- O3SeZn (space group Pnma, #62), lithium-on-zinc substitution: DD-RSH-CAM (remark: further charges may be stable) transition level ε(−/0) measured from the VBM 1.17 eV, transition level ε(−/0) measured down from the CBM 5.15 eV
- Ca2N2S (space group C2/c, #15): DFT-r2SCAN calculated VBM–CBM gap 0.8 eV
- Ru2Sc2Ti (space group Cmmm, #65): DFT-r2SCAN Sc 3d contribution to N(EF) in states per eV per Sc atom 0.56, Ti 3d contribution to N(EF) in states per eV per Ti atom 0.23, Ru 4d contribution to N(EF) in states per eV per Ru atom 0.17
- CdLi2S2Se2Si (space group Fmm2, #42): OFR2 me* 0.24 mₑ
- Sr2MnPt3Sb4 (space group P-4m2): r2SCAN with spin–orbit coupling magnetocrystalline anisotropy constant -0.34 MJ/m³, E_MAE -0.51 meV per magnetic atom, spin contribution to the magnetization 0.21 T
- As7Ca2Co12 (space group P-6, #174): DFT-r2SCAN volume scaling exponent of the magnetic moment 1.65, bulk modulus (K) 144 GPa
- Ni2P2SrY (space group P-3m1, #164): DFT-r2SCAN Sr 4d contribution to N(EF) in states per eV per Sr atom 0.17, Y 4d contribution to N(EF) in states per eV per Y atom 0.29, Ni 3d contribution to N(EF) in states per eV per Ni atom 0.37, P 3p contribution to N(EF) in states per eV per P atom 0.21
- N2PdY2 (space group I4/mmm, #139): MACE-MPA-0 (machine-learned potential) frequency of the lowest Γ-point optical mode (negative values denote imaginary frequencies) 106.6 1/cm